Q: What does PET-OMat-S (machine-learned potential) give for CdO (space group Fm-3m)?
A: The cell volume V (Z = 4) is 109.5 Å³ and the volume per atom is 13.69 Å³.

Q: What does PET-MAD-S 1.6+D3(BJ) (machine-learned potential) give for Zr2SnS5Te (space group P1)?
A: The cell volume V (Z = 1) is 220.9 Å³.